LaBiAl2O6 (space group I-42m); DFT-PBEsol; volume of the conventional unit cell 214.7 Å³; number of formula units Z 2